{"formula": "BaNi(SeO4)2", "sg": "R-3", "case": "at 300 K", "xc": "r2SCAN+U", "frequency below which phonons contribute 50% of κ_L [1/cm]": 53, "frequency below which phonons contribute 90% of κ_L [1/cm]": 171}
{"formula": "AlMnNd₃S₇", "sg": "P6₃", "xc": "r2SCAN", "modulus of elasticity in shear [GPa]": 32.2, "elastic modulus [GPa]": 82.2, "Poisson coefficient": 0.28, "crystallographic density D_x [g/cm³]": 4.60, "B [GPa]": 61.1, "universal anisotropy": 0.77}
{"formula": "ordered ZnTe₀.₂Se₀.₈", "sg": "I4̄m2", "case": "n-type conduction", "xc": "r2SCAN + SOC", "(PF/τ)_max (300 K) [×10¹⁰ W/(m K² s)]": 1.4, "(PF/τ)_max (600 K) [×10¹⁰ W/(m K² s)]": 3.8, "(PF/τ)_max (900 K) [×10¹⁰ W/(m K² s)]": 6.8}
{"formula": "YFe3", "sg": "R-3m", "xc": "r2SCAN", "bulk modulus K [GPa]": 109}
{"formula": "FeMnZr", "sg": "Imma", "case": "(112) slab", "xc": "r2SCAN", "surface energy per unit area [J/m^2]": 2.13}
{"formula": "Y₄SbAsSe₂", "sg": "P2/m", "xc": "r2SCAN+rVV10", "width of the photon-energy range with hyperbolic dispersion [eV]": 0.00, "mean imaginary dielectric constant ε₂ due to interband transitions at wavelengths of 800 to 2500 nm": 4.1}
{"formula": "MoN(101̄0) (P6₃mc) on Li₃NbO₄(100) (I4̄3m)", "xc": "r2SCAN+rVV10", "remark": "this method failed a lab check: work of separation", "interfacial work of separation [J/m^2]": 1.63}
{"formula": "Al₃TiZr₄", "sg": "Fmmm", "xc": "LAK", "magnetic moment [μ_B/atom]": 0.15}
{"formula": "ordered InTe₀.₇₅Se₀.₂₅", "sg": "Pmn2₁", "xc": "r2SCAN+rVV10", "remark": "elastically unstable", "44 component of the elastic stiffness tensor in Voigt notation [GPa]": -6.0, "55 component of the elastic stiffness tensor in Voigt notation [GPa]": 3.9, "66 component of the elastic stiffness tensor in Voigt notation [GPa]": -8.8}
{"formula": "ordered Ga₀.₂₅Al₀.₇₅P₀.₇₅Sb₀.₂₅", "sg": "Pmm2", "xc": "r2SCAN+D4", "mean atomic volume [Å^3/atom]": 22.2}
{"formula": "Fe3Ni2Pd2", "sg": "Cmmm", "xc": "r2SCAN", "CIELAB lightness L*": 83, "CIELAB a*": 0.00, "CIELAB b*": 1, "metric chroma C*_ab": 1}
{"formula": "MnCd₃Te₄", "sg": "Pmm2", "xc": "r2SCAN+rVV10", "ΔE_hull [meV per atom]": 9, "E_coh [eV/atom]": 2.70, "crystallographic density D_x [g/cm³]": 5.57, "DFT+SOC formation energy [eV/atom]": -0.512}
{"formula": "VPuCsI₆", "sg": "P312", "xc": "r2SCAN+U", "mean Bader basin volume V_Bader of Cs [Å^3]": 41.6, "mean Bader basin volume V_Bader of Pu [Å^3]": 23.1, "mean Bader basin volume V_Bader of V [Å^3]": 13.8, "mean Bader basin volume V_Bader of I [Å^3]": 52.3}
{"formula": "Bi₂In₃Sr₂", "sg": "C2/m", "xc": "r2SCAN+rVV10", "reflectance trough wavelength [nm]": 520, "reflectance at the local minimum of the reflection spectrum [%]": 53}
{"formula": "CsYCdSe3", "sg": "Cmcm", "case": "Cd vacancy", "xc": "r2SCAN+rVV10 with HSE06 band edges", "remark": "further charges may be stable", "number of unpaired electrons per defect of charge +2": 0.00, "number of unpaired electrons per defect of charge 0": 0.00, "number of unpaired electrons per defect of charge -1": 1, "number of unpaired electrons per defect of charge -2": 0.00}
{"formula": "bismuth copper selenium oxide", "sg": "P4/nmm", "case": "n-type conduction", "xc": "HSE06 + SOC", "peak thermoelectric power factor per relaxation time at room temperature for a thermopower magnitude of 100 μV/K or more [×10¹⁰ W/(m K² s)]": 3.5, "peak thermoelectric power factor per relaxation time at 600 K for a thermopower magnitude of 100 μV/K or more [×10¹⁰ W/(m K² s)]": 16, "peak thermoelectric power factor per relaxation time at 900 K for a thermopower magnitude of 100 μV/K or more [×10¹⁰ W/(m K² s)]": 49}
{"formula": "Au₂PtPdSr₈", "sg": "P2/m", "xc": "r2SCAN", "bulk modulus K [GPa]": 24}
{"formula": "Sc6AlSn", "sg": "P4/mmm", "xc": "LDA", "density of states N(E) averaged over approximately E_F ± 0.4 eV [states/eV per atom]": 1.453}
{"formula": "Zn₄Pd₃Sc₂", "sg": "C2/m", "xc": "r2SCAN", "modulus of elasticity in shear [GPa]": 40.8, "elastic modulus [GPa]": 110, "Poisson coefficient": 0.35, "crystallographic density D_x [g/cm³]": 7.96, "B [GPa]": 119, "universal anisotropy": 1.9}
{"formula": "PdFeSe₄", "sg": "P1̄", "xc": "r2SCAN+rVV10", "density of states N(E) averaged over approximately E_F ± 0.4 eV [states/eV per atom]": 0.580}
{"formula": "AgPtP₂O₈", "sg": "P1̄", "xc": "r2SCAN", "number of 4d electrons per silver atom in filled states": 9.6, "silver 4d band centre (filled states only, Fermi level at zero) [eV]": -2.34, "number of 5d electrons per platinum atom in filled states": 7.5, "platinum 5d band centre (filled states only, Fermi level at zero) [eV]": -4.05, "number of 3p electrons per phosphorus atom in filled states": 1.0, "phosphorus 3p band centre (filled states only, Fermi level at zero) [eV]": -5.71}
{"formula": "La4Sn2I3", "sg": "P-3m1", "xc": "r2SCAN+rVV10", "nearest-neighbour bond length d(La–Sn) [Å]": 3.18, "nearest-neighbour bond length d(La–I) [Å]": 3.32}
{"formula": "a-Hf₀.₃₁Ti₀.₂₇Zr₀.₂₇Y₀.₁₅O₁.₉₂₅", "xc": "r2SCAN+rVV10", "remark": "a learned potential made the glass", "mass density ρ_m [g/cm³]": 6.40}
{"formula": "VW₂Si₂Ge", "sg": "Cmmm", "xc": "PET-MAD-S 1.6 (machine-learned potential)", "lowest Γ-point phonon frequency excluding acoustic modes (imaginary reported as negative) [1/cm]": -138.8}
{"formula": "CaIrSn", "sg": "P4/nmm", "xc": "r2SCAN", "CIELAB lightness L*": 73, "CIELAB a*": 0.00, "CIELAB b*": 7, "metric chroma C*_ab": 7}
{"formula": "Sr₃NaSbO₆", "sg": "R3̄c", "case": "T = 600 K", "xc": "r2SCAN", "cubic anharmonic force as a percentage of the harmonic force at classical thermal displacements": 23, "percentage share of four-phonon interactions in the scattering of heat-conducting phonons": 11, "coherence contribution to lattice thermal conductivity in percent": 19}
{"formula": "ordered In₀.₈Al₀.₂As", "sg": "I4̄", "case": "(100) slab, 9.5 Å thick film", "xc": "N12-SX", "calculated smallest direct gap [eV]": 1.574}
{"formula": "PtRh₂RuLa₆", "sg": "R3", "xc": "r2SCAN", "mean atomic volume [Å^3/atom]": 29.8}
{"formula": "SrTi₀.₂₅Ru₀.₇₅O₃", "sg": "Pm3̄m", "case": "random solid solution", "xc": "r2SCAN", "formation enthalpy [eV/atom]": -2.41}
{"formula": "Rh₂NiLa₈C", "sg": "P2/m", "xc": "r2SCAN", "average QTAIM charge of La [e]": 0.96, "average QTAIM charge of Ni [e]": -1.78, "average QTAIM charge of Rh [e]": -1.94, "average QTAIM charge of C [e]": -2.06}
{"formula": "Ir₄Tc", "sg": "I4/m", "xc": "revTPSS", "crystallographic density D_x [g/cm³]": 20.60, "electronic DOS g(E_F) [per eV per atom]": 0.84}
{"formula": "Ag2SbTe3", "sg": "Immm", "xc": "r2SCAN+rVV10", "11 component of the elastic stiffness tensor in Voigt notation [GPa]": 91.9, "12 component of the elastic stiffness tensor in Voigt notation [GPa]": 34.5, "13 component of the elastic stiffness tensor in Voigt notation [GPa]": 57.8, "22 component of the elastic stiffness tensor in Voigt notation [GPa]": 128, "23 component of the elastic stiffness tensor in Voigt notation [GPa]": 35.5, "33 component of the elastic stiffness tensor in Voigt notation [GPa]": 85.7}